First-principles data

Q: What does rVV10 give for Ga₆Se₅S [P3m1, trigonal]?
A: The lowest optical phonon at the zone centre (negative if imaginary) is 16.40 cm⁻¹.

Q: What does DFT (r2SCAN) give for Ca₂MgInN [P4/mmm, tetragonal]?
A: The elastic constant (C11) is 100 GPa, the elastic constant (C12) is 24.6 GPa, the elastic constant (C13) is 42.5 GPa, the elastic constant (C33) is 108 GPa, the elastic constant (C44) is 57.5 GPa and the elastic constant (C66) is 29.4 GPa.

Q: What does r2SCAN+SOC give for AgCu2PS4 [I-42m]?
A: The undoped Seebeck coefficient (900 K) is -343 μV/K.

Q: What does r2SCAN+rVV10 give for SnGe₂F₈ [C2/m, monoclinic]?
A: The formation energy is -2.43 eV/atom.

Q: What does DFT (r2SCAN) give for NaCoRhF6 [P312] (on the lattice of AgCoRhF6)?
A: The magnetic moment is 0.33 μB/atom.

Q: What does DFT (r2SCAN) give for Co5Pt [Cmmm]?
A: The reflectance (450 nm) is 61 %, the reflectance (550 nm) is 64 %, the reflectance (633 nm) is 65 % and the reflectance (650 nm) is 66 %.

Task: estimate the r2SCAN+rVV10 result for the As(011̄2)/single-layer MoSSe (Se side down) junction.
Answer: unrelaxed work of separation 0.381 J/m², spacing 3.292 Å, work function of the contact 4.445 eV and change of vacuum level on adding the sheet 0.758 eV

Q: What does DFT (r2SCAN) give for HoCuS2 [Pnma]?
A: The bulk over shear modulus is 2.36, the longitudinal sound speed is 4.58 km/s, the transverse sound speed is 2.38 km/s, the mean sound speed is 2.67 km/s, the Debye temperature is 291 K and the minimum lattice thermal conductivity is 0.70 W/(m K).

Q: What does DFT-PBEsol give for ordered AgAl₀.₅Ga₀.₅O₂ [R3̄m, rhombohedral] ((1+1) SL) (remark: doubtful)?
A: The hole mass (harmonic mean over directions) is 0.714 m_e.

Q: What does DFT (r2SCAN) give for Ca₃ZnGa₂ [Cmmm, orthorhombic]?
A: The quadrupole coupling size (Ga) is 3.52 MHz and the highest NQR line (Ga) is 1.78 MHz.

Q: What does r2SCAN+rVV10 give for Ba₂RuIrGe₂ [P4̄m2, tetragonal]?
A: The field gradient Vzz (Ba) is -2.06 ×10²¹ V/m², the field gradient's asymmetry (Ba) is 0.40, the quadrupole coupling size (Ba) is 11.7 MHz, the highest NQR line (Ba) is 6.02 MHz and the field gradient's asymmetry (Ru) is 0.00.

Q: What does r2SCAN+rVV10 give for CdI2 [R-3m]?
A: The mean phonon frequency (Cd) is 83 cm-1 and the mean phonon frequency (I) is 78 cm-1.

Task: estimate the DFT (r2SCAN) result for KBaCoH6 [F-43m].
Answer: energy above hull 0.0 meV/atom, cohesive energy 2.88 eV/atom and density 3.36 g/cm³

Task: estimate the EAM (force field) result for PtAu₃ [C2/m, monoclinic] (remark: without LO-TO splitting).
Answer: highest zone-center phonon 134 cm-1

Q: What does DFT (r2SCAN) give for MgPaPuO₆ [P3̄1c, trigonal]?
A: The energy above hull is 80 meV/atom, the cohesive energy is 6.43 eV/atom, the density is 8.20 g/cm³ and the formation energy with spin-orbit coupling is -3.333 eV/atom.

Q: What does r2SCAN+rVV10 give for Pd-terminated PdCoO₂(0001) covered by Ag(111)?
A: The work of separation is 3.26 J/m², the work of adhesion (at most twice the metal's surface energy) is 2.48 J/m², the contact angle is 0 degrees and the spacing is 2.37 Å.

Q: What does hybrid DFT (HSE06) give for ordered Hf₀.₅Zr₀.₅O₂ [Pc, monoclinic]?
A: The calculated smallest direct gap is 5.858 eV.

Q: What does OFR2 give for SbRh₃ [Pm3̄m, cubic] (under biaxial strain of +2.4% in the (001) plane)?
A: The volume is 15.3 Å³/atom.

Q: What does DFT (r2SCAN) give for Y2RuPtC [P4/mmm]?
A: The volume is 18.5 Å³/atom.

Task: estimate the DFT (r2SCAN) result for Ca₄Pt₃Cu [Pmm2, orthorhombic].
Answer: permittivity at 633 nm (ε1) 1.4 and permittivity at 633 nm (ε2) 16

Q: What does r2SCAN+U give for CaMg₄V₃O₁₂ [Cc, monoclinic]?
A: The hole mass (at 2° from the normal to the bc plane) is 32 m_e and the hole mass (along b) is 48 m_e.

Q: What does DFT-PBEsol give for Ag2ZnSiS4 [I-4]?
A: The electron effective mass is 0.19 m_e.

Q: What does DFT (r2SCAN) give for TiMoN2 [P63/mmc]?
A: The density is 7.27 g/cm³, the energy above competing phases is 125 meV/atom, the cohesive energy is 6.09 eV/atom and the states at Fermi level is 0.43 per eV per atom.

Task: estimate the hybrid DFT (HSE06) result for RbFe(SeO₄)₂ [P321, trigonal].
Answer: calculated least direct gap 3.68 eV